Simulation summary

At the r²SCAN level, a self-trapped electron in SrBe2N2 in I4/mcm (remark: no self-trapped carrier was found) shows an energy gain upon self-trapping of 0.00 eV. At the r²SCAN+D3(BJ) level, triclinic C₃₂H₂₂Br₂O₂ in P1̄ shows a calculated Eg^dir of 2.878 eV. According to r²SCAN with HSE06 band edges, the InGaP₂(110)–W interface (remark: this method failed a lab check: a barrier's change between two contacts on one III–V crystal; this method failed a lab check: a barrier's change between two nitrides or other such compounds on Si or Ge) has a Schottky barrier to the conduction band of 0.68 eV and a Schottky barrier to the valence band of 1.05 eV. According to r²SCAN+rVV10, orthorhombic K₂Mn₃Te₄ in Ibam (300 K) has a median mean free path Λ of thermal energy carriers of 13 nm, a median speed of heat-carrying phonons of 1.5 km s⁻¹ and a median relaxation time τ of the heat carriers of 8.7 ps. According to HSE, orthorhombic Pd₂W in Immm has an E_f of -0.10 eV/atom. According to r²SCANh, 6H-GaP has a calculated VBM–CBM gap of 2.27 eV. In experiments on GaP (F-43m), the band gap is 2.25 eV (p-type). According to r²SCAN, Li2EuGeSeS3 in Cm has a calculated Eg (direct) of 0.36 eV. At the r²SCAN+rVV10 level, rhombohedral Bi₆SnTe₁₀ in R3̄m shows a conduction-band effective mass of 0.25 m_0. According to r²SCAN, Bi2CdO6 in P321 has a ratio of bulk modulus to shear modulus of 2.87, a P-wave velocity VP of 4.62 km s⁻¹, a transverse speed of sound of 2.25 km s⁻¹, a vm of 2.53 km s⁻¹, a characteristic Debye temperature Θ of 313 K and a minimum lattice contribution to the thermal conductivity of 0.88 W/(m K). At the r²SCAN level, Al2CS in I-42d (remark: signs depend on the cell's orientation) shows a linear electrooptic coefficient r63 (ionic term) of -0.20 pm/V and a linear electrooptic coefficient r41 (ionic term) of -0.27 pm/V. At the r²SCAN+rVV10 level, amorphous Hf46La23Ti22Si9 oxide (remark: a learned potential made the glass) shows a ρ of 7.033 g/cc, an E of 122.831 GPa, an avg. CN of cations of 6.330, an average distance between bonded atoms of 2.165 angstrom and an energy of formation of -3.604 eV/atom. According to r²SCAN, Pt2Ga in P63/mmc has an imaginary part of the interband dielectric function at 0.5 eV of 40, an imaginary part of the interband dielectric function at 0.75 eV of 33, an imaginary part of the interband dielectric function at 1 eV of 30, an imaginary part of the interband dielectric function at 1.25 eV of 30, an imaginary part of the interband dielectric function at 1.5 eV of 21 and an imaginary part of the interband dielectric function at 2 eV of 24. At the HSE level, LiCo2O4 in C2/c shows a calculated Eg (direct) of 2.57 eV. At the r²SCAN + SOC level, tetragonal Ag₂BeSnTe₄ in I4̄2m (remark: The undoped crystal's own electrons and holes change the coefficient by 10 μV/K or more up to 10²⁰ per cm³ at 300 K, up to 10²⁰ at 600 K and up to 10²¹ at 900 K, and the second set's often at heavier doping and lower temperature too. Those values, of which some even have their sign reversed, hang on the overlap, and on giving electrons and holes the same relaxation time. r2SCAN can close a real gap) shows an intrinsic electrical conductivity in the a direction divided by the relaxation time at 300 K of 10 ×10¹⁸ per Ω m s, an intrinsic electrical conductivity in the a direction divided by the relaxation time at 600 K of 15 ×10¹⁸ per Ω m s, an intrinsic electrical conductivity in the a direction divided by the relaxation time at 900 K of 21 ×10¹⁸ per Ω m s, a c-axis electrical conductivity per relaxation time σ/τ of the undoped material at 300 K of 5.1 ×10¹⁸ per Ω m s, a c-axis electrical conductivity per relaxation time σ/τ of the undoped material at 600 K of 6.1 ×10¹⁸ per Ω m s and a c-axis electrical conductivity per relaxation time σ/τ of the undoped material at 900 K of 7.5 ×10¹⁸ per Ω m s. According to r²SCAN+rVV10, cubic Ca₆In₂NS in Fm3̄m has a total magnetic moment per atom of 0.00 Bohr magnetons per atom. At the r²SCAN level, TiPtCu in Cmcm shows an E_f of -0.61 eV/atom. According to DD-RSH-CAM, a substitutional nitrogen impurity at the oxygen site in monoclinic MgNa₄O₆Te in C2 (Wyckoff position 4c at (0.2, 0.65, 0.71)) has a (0/+) defect level above the top of the valence band of 3.03 eV, a (0/+) defect level below the bottom of the conduction band of 3.95 eV, a (-/0) defect level above the top of the valence band of 4.88 eV and a (-/0) defect level below the bottom of the conduction band of 2.10 eV. According to r²SCAN + SOC, orthorhombic Ni₅Pd₂ in Ibam has a Pd orbital moment for magnetization along the c axis of 0.024 μB. According to r²SCAN+rVV10 shifted to the HSE06 gap, trigonal BaNpS₆U in P3̄1c has a calculated absorption threshold measured from the band-gap energy of 0.09 eV, a lowest photon energy with direct absorption coefficient α_dir ≥ 10 μm⁻¹ of 2.37 eV, a direct absorption coefficient at 589 nm of 0.00 per μm and an ideal solar cell efficiency η (thickness L = 0.5 μm, direct absorption) of 16.4 %. According to r²SCAN, filled skutterudite P₁₂Ru₄Sr has an absorption cross section per particle volume (C_abs/V) for a small sphere immersed in water, 400 to 700 nm of 4.0 μm²/μm³ and an absorption cross section per particle volume (C_abs/V) for a small sphere immersed in water, 700 to 1350 nm of 5.3 μm²/μm³. According to r²SCAN0, monoclinic Ba₇Ca₈O₁₆Pb in Pm has a calculated VBM–CBM gap of 5.06 eV. According to r²SCAN+rVV10, triclinic C₁₁H₁₆N₆O₆ in P1̄ has an effective electron mass at 6° to the c direction of 7.2 m_0, a conduction-band effective mass 6° off the ac-plane normal of 13 m_0 and an electron mass 12° off the a-axis of 34 m_0. At the r²SCAN with HSE06 band edges level, Ga on Ca's site in CaGa4O7 in C2/c (in the growth that favours it most) (remark: further charges may be stable) shows a defect formation energy ΔHD,q (q = +1, EF = EV) of -1.77 eV and a defect formation energy ΔHD,q (q = -1, EF = EV) of 6.46 eV. At the r²SCAN level, cubic Co₄CuZr in F4̄3m shows a mass density of 8.49 g/cc. According to r²SCAN+U, LaY3Ti4O12 in Pm has a hole effective mass along the a axis of 8.3 m_0, a mh* (∥ c) of 18 m_0 and a hole effective mass along b of 36 m_0. At the HSE level, trigonal F₆KRbU in P3̄1c shows a calculated Eg (direct) of 3.64 eV. According to r²SCAN, Ta2SeS2 in P21/m has an elastic tensor component C11 of 141 GPa, an elastic tensor component C12 of 45.0 GPa, an elastic tensor component C13 of 61.8 GPa, an elastic tensor component C22 of 163 GPa, an elastic tensor component C23 of 64.0 GPa and an elastic tensor component C33 of 159 GPa. According to r²SCAN, La2MnPt7P3 in I-4m2 has an E_f of -1.08 eV/atom. According to r²SCAN, Au5Ge2Sb2 in C2/m has a mean Bader basin volume V_Bader of Au of 23.7 Å³, a mean Bader basin volume V_Bader of Ge of 17.7 Å³ and a mean Bader basin volume V_Bader of Sb of 24.1 Å³. According to HSE06+D3, HfW2O8 in P-3m1 (+1.6% biaxial strain in the (0001) plane) (remark: doubtful: two programs disagree under rVV10) has a mean atomic volume of 16.6 Å³/atom. At the r²SCAN level, triclinic BiNbO₄ in P1̄ (300 K) shows a 50% thermal conductivity accumulation frequency of 43 cm⁻¹ and a 90% thermal conductivity accumulation frequency of 322 cm⁻¹. At the r²SCAN level, trigonal O₆PtSrTe in P312 (300 K) shows a lattice thermal conductivity κL in the a direction of 13 W/(m K), a κL,b of 13 W/(m K) and a phonon thermal conductivity parallel to c of 4.4 W/(m K).